DFT results

According to r2SCAN+rVV10, Cs2LiEuBr6 [Fm-3m] has an EFG asymmetry parameter η at the Br site of 0.22, a magnitude of C_Q(Br) of 74.7 MHz and a highest NQR transition frequency for Br of 37.7 MHz.
According to r2SCAN meta-GGA, ZrNiRh2 [P4/mmm] has an EFG asymmetry parameter η at the Rh site of 0.24.
At the r2SCAN meta-GGA level, Hf2RuAu6 [C2/m] shows an EFG asymmetry parameter η at the Hf site of 0.87, a Ru-site V_zz of -9.64 ×10²¹ V/m² and an EFG asymmetry parameter η at the Ru site of 0.68.
At the r2SCAN meta-GGA level, HfAu4Al3 [R-3m] shows an EFG asymmetry parameter η at the Hf site of 0.04.